Calculated properties

| compound | symmetry | method | result |
|---|---|---|---|
| orthorhombic Cu$_2$Ga$_3$Sn | Cmmm | r2SCAN meta-GGA | conventional cell volume (12 atoms) 200.1 Å³; volume per atom 16.67 Å³ |
| orthorhombic Mg$_2$BiAsO$_6$ | Cmcm | mBEEF | conventional cell volume 530.1 Å³; number of formula units Z 4; volume per atom 13.25 Å³ |
| BaCu2Se2 | P-3m1 | GGA-PBEsol | conventional cell volume 108.8 Å³; number of formula units Z 1 |
| tetragonal SrCu$_2$O$_2$ | I4$_1$/amd | r2SCAN meta-GGA | conventional cell volume (Z = 4) 291.8 Å³ |